First-principles data

Formula  Symmetry  Case  Theory  Remark  Result
CaGe<sub>4</sub>O<sub>9</sub>  C2  (010) biaxial strain, ε = -0.5%  r²SCAN  -  total energy per atom referenced to zero strain 0.456 meV/atom; average in-plane normal stress (+ tensile, − compressive) -1.209 GPa
chalcopyrite CdSiP<sub>2</sub>  -  +1.5% [100] uniaxial strain, lateral dimensions fixed  r2SCAN+D3(BJ)  -  total energy per atom referenced to zero strain 1.892 meV/atom; uniaxial stress (tension positive) 1.918 GPa
HfLi<sub>2</sub>Cl<sub>6</sub>  R-3  -3% uniaxial deformation along [11-20]  optB88-vdW  -  total energy per atom referenced to zero strain 3.101 meV/atom; uniaxial stress (tension positive) -1.541 GPa
Cu<sub>2</sub>NiSc<sub>3</sub>  Cmmm  (001) biaxial strain, ε = -1.5%  PBEsol  doubtful  total energy per atom referenced to zero strain 3.130 meV/atom
Zn<sub>4</sub>Cd<sub>4</sub>Se<sub>7</sub>Te  P3m1  shear strain of +2.25% between the [11-20] and [0001] directions  Stillinger-Weber (force field)  -  total energy per atom referenced to zero strain 0.915 meV/atom; shear stress σ<sub>s</sub> 0.514 GPa
Al<sub>4</sub>CdAs<sub>4</sub>S  R3m  (0001) biaxial strain, ε = -0.75%  PET-MAD-S 1.6 (machine-learned potential)  -  total energy per atom referenced to zero strain 1.176 meV/atom; average in-plane normal stress (+ tensile, − compressive) -1.089 GPa
Al3B2P3As2  R3m  +1.5% biaxial strain in the (0001) plane  PBEsol  -  total energy per atom referenced to zero strain 4.696 meV/atom; average in-plane normal stress (+ tensile, − compressive) 2.780 GPa
alpha-Zr<sub>2</sub>N<sub>2</sub>S  -  -2.4% [0001] uniaxial strain, lateral dimensions fixed  MACE-MPA-0+D3(BJ) (machine-learned potential)  -  total energy per atom referenced to zero strain 7.955 meV/atom; uniaxial stress (tension positive) -7.463 GPa
SnPbSe<sub>2</sub>  P4/mmm  (001) biaxial strain, ε = +1.6%  r²SCAN  -  total energy per atom referenced to zero strain 6.005 meV/atom; average in-plane normal stress (+ tensile, − compressive) 2.017 GPa
Ni<sub>8</sub>Co<sub>2</sub>Ir  C2/m  -3% uniaxial deformation along [010]  PET-OMat-S (machine-learned potential)  -  total energy per atom referenced to zero strain 4.660 meV/atom; uniaxial stress (tension positive) -4.263 GPa
SnPS<sub>3</sub>  R-3  -1% uniaxial deformation along [11-20]  rVV10  -  total energy per atom referenced to zero strain 0.057 meV/atom; uniaxial stress (tension positive) -0.076 GPa
Ag2SiTe3  Imm2  -0.75% uniaxial strain along [100]  PBEsol  -  total energy per atom referenced to zero strain 0.210 meV/atom; uniaxial stress (tension positive) -0.297 GPa
InNb<sub>15</sub>  Pm-3m  shear strain of +3% between the [001] and [110] directions  PET-OMat-S (machine-learned potential)  -  total energy per atom referenced to zero strain 0.465 meV/atom; shear stress σ<sub>s</sub> 0.329 GPa
Zn<sub>2</sub>CdSeTe<sub>2</sub>  P2  +1.2% uniaxial deformation along [010]  Stillinger-Weber (force field)  doubtful: it relaxed to a cell whose proportions differ from the given one's by over 8%  total energy per atom referenced to zero strain 0.672 meV/atom; uniaxial stress (tension positive) 0.689 GPa
SnGe<sub>4</sub>SSe<sub>4</sub>  R3m  -2% uniaxial deformation along [0001]  r²SCAN  -  total energy per atom referenced to zero strain 0.461 meV/atom; uniaxial stress (tension positive) -0.325 GPa
ScNbO4  C2/m  +2.4% biaxial strain in the (001) plane, other dimensions held  r²SCAN  -  total energy per atom referenced to zero strain 19.15 meV/atom; average in-plane normal stress (+ tensile, − compressive) 8.685 GPa
fluorite-type PtGa2  Fm-3m  +2% uniaxial strain along [001], other dimensions held  SevenNet-0 (machine-learned potential)  -  total energy per atom referenced to zero strain 1.957 meV/atom; uniaxial stress (tension positive) 1.837 GPa
AlMn  Pm-3m  -0.75% uniaxial deformation along [111]  r²SCAN  doubtful  total energy per atom referenced to zero strain 0.295 meV/atom; uniaxial stress (tension positive) -2.197 GPa
ordered Cd<sub>0.5</sub>Zn<sub>0.5</sub>Te  Pmm2  (001) biaxial strain, ε<sub>∥</sub> = +2%, ε<sub>⊥</sub> = 0  PET-OMat-S (machine-learned potential)  -  total energy per atom referenced to zero strain 6.333 meV/atom; average in-plane normal stress (+ tensile, − compressive) 1.486 GPa
Cs<sub>3</sub>TeO<sub>4</sub>F  P-43m  (111) biaxial strain, ε = +3%  rMS-RPBEl  -  total energy per atom referenced to zero strain 3.088 meV/atom; average in-plane normal stress (+ tensile, − compressive) 0.623 GPa
ZnCd<sub>3</sub>S<sub>3</sub>Te  Pm  (010) biaxial strain, ε = +0.5%  r²SCAN  -  total energy per atom referenced to zero strain 0.354 meV/atom; average in-plane normal stress (+ tensile, − compressive) 0.432 GPa
PdLa<sub>2</sub>As<sub>2</sub>  P6<sub>3</sub>/mmc  (0001) biaxial strain, ε<sub>∥</sub> = +3%, ε<sub>⊥</sub> = 0  r²SCAN  -  total energy per atom referenced to zero strain 29.20 meV/atom; average in-plane normal stress (+ tensile, − compressive) 5.807 GPa
ScO<sub>2</sub>  C2/m  -1.5% uniaxial deformation along [100]  optB88-vdW  -  total energy per atom referenced to zero strain 1.727 meV/atom; uniaxial stress (tension positive) -3.448 GPa
CrNb<sub>6</sub>  C2/m  +1% [100] uniaxial strain, lateral dimensions fixed  SevenNet-l3i5 (machine-learned potential)  -  total energy per atom referenced to zero strain 1.039 meV/atom; uniaxial stress (tension positive) 1.889 GPa